Simulation summary

compound & symmetry & functional & result \\
\hline
CoO$_{3}$Yb & Pnma, no. 62 & HSE06 & sizes of the largest moments within atomic spheres (Yb) 0.99 μB \\
Cl$_{8}$CsFe$_{2}$K & C2/m, no. 12 & HSE06 & sizes of the largest moments within atomic spheres (Fe) 3.94 μB; sizes of the largest moments within atomic spheres (Cl) 0.14 μB \\
CsTlNiF6 & Imma & HSE06 & sizes of the largest moments within atomic spheres (Ni) 1.74 μB \\
Mn$_{2}$O$_{8}$OsTl & Cmmm, no. 65 & HSE06 & sizes of the largest moments within atomic spheres (Mn) 3.11 μB; sizes of the largest moments within atomic spheres (Os) 0.72 μB; sizes of the largest moments within atomic spheres (O) 0.13 μB \\
Ag$_{2}$F$_{6}$Fe & C2/m, no. 12 & HSE06 & sizes of the largest moments within atomic spheres (Fe) 4.07 μB; sizes of the largest moments within atomic spheres (Ag) 0.33 μB \\
AuCo$_{3}$Sb$_{12}$ & R$\bar{3}$, no. 148 & HSE06 & sizes of the largest moments within atomic spheres (Co) 1.00 μB \\
FeIn2Cl8 & C2/m & HSE06 & sizes of the largest moments within atomic spheres (Fe) 3.62 μB \\
Ce$_{5}$LaN$_{6}$ & C2/m, no. 12 & HSE06 & sizes of the largest moments within atomic spheres (Ce) 0.87 μB \\
CaO$_{6}$RhTe & P$\bar{3}$1c, no. 163 & HSE06 & sizes of the largest moments within atomic spheres (Rh) 0.55 μB; sizes of the largest moments within atomic spheres (O) 0.13 μB \\
TiNbO4 & C2/m & HSE06 & sizes of the largest moments within atomic spheres (Ti) 0.64 μB \\
CoFeKO$_{8}$P$_{2}$ & P2$_{1}$/c, no. 14 & HSE06 & sizes of the largest moments within atomic spheres (Fe) 3.98 μB; sizes of the largest moments within atomic spheres (Co) 2.61 μB; sizes of the largest moments within atomic spheres (O) 0.10 μB \\
CaCuO$_{7}$V$_{2}$ & P2/c, no. 13 & HSE06 & sizes of the largest moments within atomic spheres (Cu) 0.75 μB \\